| compound | space group | method | unit cell volume [Å³] | number of formula units Z |
|---|---|---|---|---|
| Cu3Au-type ScPt₃ | - | LDA | 60.25 | 1 |
| Hf₃TiCr₂Si₄ | Amm2 | r²SCAN | 309.1 | 2 |